First-principles data

DFT (PBE) predicts that LiCo6Pb4 in R-3m has a unit-cell volume (hexagonal axes, Z = 3) of 554.4 Å³.
rVV10 predicts that ScZnAlO4 in R3m, #160 has a unit-cell volume (hexagonal axes, 21 atoms) of 235.6 Å³.